Calculated properties

crystal, space group, method, result
PtBa2, #164, DFT (PBE), cell volume V 138.0 Å³; number of atoms in the cell 3
Al4OsEr2Si2, #139, DFT (r2SCAN), cell volume V 334.8 Å³; number of formula units Z 2
antiperovskite GaCr3N, -, DFT (PBEsol), cell volume V (5 atoms) 53.89 Å³
L12 NbCo3, Pm-3m, MACE-MPA-0 (machine-learned potential), cell volume V 48.65 Å³; number of atoms in the cell 4; volume per atom 12.16 Å³
Ni4PdCo2Ru, #47, DFT (PBEsol), cell volume V (Z = 1) 90.72 Å³
NaNCO, Cmcm, DFT (PBEsol), cell volume V (Z = 4) 230.4 Å³
Li3Al2CrO6, C2/m, r2SCAN+U, cell volume V (24 atoms) 198.5 Å³; volume per atom 8.270 Å³
ScSn3, P63/mmc, DFT (PBEsol), cell volume V (Z = 2) 191.0 Å³